## Si2Bi2O in I4/mmm
DFT (PBE) results
unit-cell volume: 306.9 Å³
number of atoms in the cell: 10
volume per atom: 30.69 Å³

## SSeSn4Te4 in P2/m, no. 10
r2SCAN+rVV10 results
unit-cell volume: 292.8 Å³
number of formula units Z: 1